Calculated properties

According to r2SCAN, Co12TbB6 in R-3m, rhombohedral has a local magnetic moment on Tb excluding 4f moments of -0.09 μ_B and a local magnetic moment on B excluding 4f moments of -0.06 μ_B. At the r2SCAN level, Er$_3$Co$_{11}$B$_4$ in P6/mmm shows a local magnetic moment on B excluding 4f moments of -0.03 μ_B.